Computed values

- In2HfTeO8 (Cmmm): r2SCAN energy above hull 78 meV/atom, cohesive energy 5.07 eV/atom, density 7.34 g/cm³, formation energy with spin-orbit coupling -2.050 eV/atom
- Ba3ScUS6 (R-3c): r2SCAN+rVV10 energy above hull 0.0 meV/atom, cohesive energy 5.55 eV/atom, density 5.01 g/cm³, formation energy with spin-orbit coupling -2.330 eV/atom
- Y6Al3O (Cmc2_1): r2SCAN energy above hull 87 meV/atom, cohesive energy 4.69 eV/atom, density 4.09 g/cm³
- Ac3RuO6(BO3) (P6_3): r2SCAN energy above hull 5 meV/atom, cohesive energy 6.32 eV/atom, density 7.54 g/cm³, formation energy with spin-orbit coupling -2.842 eV/atom